{"formula": "Li3Cu2W4O16", "sg": "P1, triclinic", "xc": "r2SCAN", "cell volume V (25 atoms) [Å³]": 274.0}
{"formula": "Sc3C2", "sg": "R-3c, rhombohedral", "xc": "r2SCAN", "unit cell volume (hexagonal axes) [Å³]": 457.3, "number of atoms in the cell": 30}
{"formula": "NaMn2O4", "sg": "Cmcm", "xc": "r2SCAN+U", "unit cell volume [Å³]": 275.8, "number of atoms in the cell": 28}
{"formula": "CaMg2Pt2", "sg": "I4/mmm", "xc": "PBEsol", "cell volume [Å³]": 202.0, "number of atoms in the cell": 10}
{"formula": "YZr2Al6", "sg": "P6/mmm, hexagonal", "xc": "r2SCAN+SOC", "volume of the conventional unit cell [Å³]": 169.2, "number of atoms in the cell": 9, "volume per atom [Å³]": 18.80}
{"formula": "CoIn2TeO8", "sg": "Cmmm", "xc": "r2SCAN+U", "volume of the conventional unit cell [Å³]": 281.0, "number of atoms in the cell": 24}
{"formula": "TaNbSe5", "sg": "Amm2, orthorhombic", "xc": "PET-OMat-S (machine-learned potential)", "unit cell volume (14 atoms) [Å³]": 406.2}
{"formula": "Cr4Sb2O9", "sg": "Pbam", "xc": "PBE+U", "unit cell volume [Å³]": 406.2, "number of formula units Z": 2}
{"formula": "YSc3C2Se2", "sg": "P3m1, trigonal", "xc": "r2SCAN", "volume of the unit cell (8 atoms) [Å³]": 138.8}
{"formula": "Ca3Ag3SbPAs", "sg": "P-6", "xc": "PBEsol", "volume of the conventional unit cell [Å³]": 190.9, "number of atoms in the cell": 9}
{"formula": "Au2ZnIn3", "sg": "Pn-3m, cubic", "xc": "HSE12s", "cell volume V (12 atoms) [Å³]": 269.7}
{"formula": "W3Cu2", "sg": "I4/mmm, tetragonal", "xc": "r2SCAN", "unit-cell volume (Z = 2) [Å³]": 142.9, "volume per atom [Å³]": 14.29}
{"formula": "Ca2BiI", "sg": "R-3m", "xc": "r2SCAN+rVV10", "unit-cell volume (hexagonal axes, Z = 3) [Å³]": 421.2, "volume per atom [Å³]": 35.10}
{"formula": "In5P2As2Sb", "sg": "R3m, rhombohedral", "xc": "PBEsol", "volume of the unit cell (hexagonal axes, 30 atoms) [Å³]": 847.4, "volume per atom [Å³]": 28.25}
{"formula": "Sr3ZnO4", "sg": "Cmmm, orthorhombic", "xc": "rigid-ion Morse (force field)", "remark": "doubtful: it relaxed to a cell whose proportions differ from the given one's by over 8%", "cell volume [Å³]": 243.6, "number of formula units Z": 2}
{"formula": "YRh3Si2", "sg": "P6/mmm", "xc": "HSE06", "cell volume V [Å³]": 94.25, "number of atoms in the cell": 6, "volume per atom [Å³]": 15.71}
{"formula": "BiTaO4", "sg": "Pnna", "xc": "r2SCAN+D4", "unit cell volume [Å³]": 330.0, "number of atoms in the cell": 24}
{"formula": "Zn2HfGeO6", "sg": "R3", "xc": "SevenNet-l3i5+D3(BJ) (machine-learned potential)", "cell volume V (hexagonal axes) [Å³]": 320.1, "number of atoms in the cell": 30, "volume per atom [Å³]": 10.67}
{"formula": "4H-CdI2", "sg": "P63mc", "xc": "PBE+D3+SOC", "cell volume [Å³]": 217.7, "number of atoms in the cell": 6, "volume per atom [Å³]": 36.28}
{"formula": "Al5N4P", "sg": "I-4m2", "xc": "HSE06", "conventional cell volume [Å³]": 239.5, "number of atoms in the cell": 20}
{"formula": "Au3Hg", "sg": "R-3m, rhombohedral", "xc": "r2SCAN+rVV10", "unit cell volume (hexagonal axes, Z = 3) [Å³]": 218.3}
{"formula": "HfZrS4", "sg": "C2/m, monoclinic", "xc": "MACE-MPA-0+D3(BJ) (machine-learned potential)", "cell volume (12 atoms) [Å³]": 261.5}
{"formula": "YSnN2", "sg": "R-3m, rhombohedral", "xc": "HSE06", "unit cell volume (hexagonal axes) [Å³]": 172.7, "number of atoms in the cell": 12}
{"formula": "Zr2InAl", "sg": "I-4m2, tetragonal", "xc": "SCAN", "cell volume [Å³]": 167.3, "number of atoms in the cell": 8}